Simulation summary

Ca3Al3NbSi2O14 (space group P321), element: Ca by r2SCAN, harmonic => zero-point energy by r2SCAN 82.4 meV per atom, vibrational entropy at 298 K by r2SCAN 382 J/(mol K), mean frequency of Ca's vibrations by r2SCAN 193 cm⁻¹, mean force constant of Ca by r2SCAN 108 N/m, root-mean-square displacement of Ca along one axis at 0 K by r2SCAN 0.0518 Å, root-mean-square displacement of Ca along one axis at 298 K by r2SCAN 0.097 Å
Si53C (space group F-43m) by r2SCAN, harmonic => zero-point energy by r2SCAN 63.6 meV per atom, vibrational entropy at 298 K by r2SCAN 1004 J/(mol K)
B20 RuSi by r2SCAN, harmonic => zero-point energy by r2SCAN 50.4 meV per atom, vibrational entropy at 298 K by r2SCAN 44.6 J/(mol K)